First-principles data

We ran DFT-r2SCAN on a (202̄1)-oriented surface of SnGdLi (P6₃mc) and found that its surface energy is 1.02 J/m2.
We ran DFT-r2SCAN on a (1 0 0)-oriented surface of WKSbO₆ (Ima2) and found that its surface energy is 1.12 J/m2.